First-principles data

r2SCAN+rVV10 run on orthorhombic SrYAgTe3 (Cmcm) finished: centroid of the occupied Te 5p PDOS (E_VBM = 0) = -2.36 eV